First-principles data

Within PBEsol, Ag4AsBr in R-3m is found to have a unit cell volume (hexagonal axes) of 384.2 Å³, a number of formula units Z of 3 and a volume per atom of 21.34 Å³.

RbMg4P2As in P4/mmm was studied in PET-OMat-S+D3(BJ) (machine-learned potential), where its unit cell volume equals 191.3 Å³, its number of formula units Z equals 1 and its volume per atom equals 23.91 Å³.

CaZn3PS2Cl in Immm was studied in PBEsol, where its unit cell volume (Z = 2) equals 295.8 Å³ and its volume per atom equals 18.49 Å³.

Mo3As2P in R32 was studied in r²SCAN, where its unit cell volume (hexagonal axes, Z = 3) equals 280.6 Å³ and its volume per atom equals 15.59 Å³.

Within r2SCAN+rVV10, TlBiF8 in P-1 is found to have a unit cell volume of 138.0 Å³ and a number of formula units Z of 1.

Ti5Mo4Zn in P4/mmm was studied in r²SCAN, where its unit cell volume (Z = 1) equals 157.1 Å³.

Within PBE+D3(BJ), W2MoS3Se3 in Cm is found to have a unit cell volume (Z = 2) of 335.3 Å³.

KBaB5O9 in P21/c was studied in PBE, where its unit cell volume equals 830.7 Å³ and its number of atoms in the cell equals 64.

La2CoNiC in P4/mmm was studied in HSE06, where its unit cell volume equals 98.23 Å³, its number of atoms in the cell equals 5 and its volume per atom equals 19.65 Å³.

Within PBE, KCuMnS3 in Cmcm is found to have a unit cell volume (Z = 4) of 484.1 Å³.

Within r2SCAN+D4, Pt5AlI2 in I4/mmm is found to have a unit cell volume of 323.2 Å³ and a number of atoms in the cell of 16.

Na2CdGe2S6 in Cc was studied in PBE, where its unit cell volume (44 atoms) equals 1116 Å³ and its volume per atom equals 25.37 Å³.

Within MACE-MPA-0 (machine-learned potential), Pb2ZrHfO6 in R3m is found to have a unit cell volume (hexagonal axes, 30 atoms) of 449.8 Å³.

Within r²SCAN, PdNi4 in I4/m is found to have a unit cell volume (10 atoms) of 115.0 Å³.

SnPbSi in Cm was studied in PET-OMat-S (machine-learned potential), where its unit cell volume (12 atoms) equals 390.2 Å³.

MnFeZnAl3 in I4/mmm was studied in PET-OMat-S (machine-learned potential) (remark: doubtful: it relaxed to a cell whose proportions differ from the given one's by over 8%), where its unit cell volume (Z = 4) equals 317.5 Å³.

lanthanum yttriate in P-3m1 was studied in RPBE, where its unit cell volume equals 156.1 Å³ and its number of atoms in the cell equals 10.

Within r2SCAN-L, Cu2HfAs2 in P-3m1 is found to have a unit cell volume of 85.51 Å³ and a number of formula units Z of 1.

TiNi2Si2Bi in Pmn2_1 was studied in r²SCAN, where its unit cell volume equals 786.7 Å³ and its number of atoms in the cell equals 48.

MgBeHg2Te4 in I-42m was studied in r2SCAN+SOC, where its unit cell volume equals 498.6 Å³ and its number of atoms in the cell equals 16.

kesterite Ag2ZnGeS4 in I-4 was studied in r2SCAN+rVV10, where its unit cell volume equals 338.2 Å³ and its number of formula units Z equals 2.

Sb4Se3SI4 in Pm was studied in PET-OMAD-S+D3(BJ) (machine-learned potential), where its unit cell volume equals 332.3 Å³, its number of atoms in the cell equals 12 and its volume per atom equals 27.69 Å³.

Hf2TiNbGe2 in P-4m2 was studied in PBEsol, where its unit cell volume equals 105.0 Å³ and its number of atoms in the cell equals 6.

Ta3Nb5Mo4 in I4/mmm was studied in optB88-vdW, where its unit cell volume equals 415.1 Å³ and its number of formula units Z equals 2.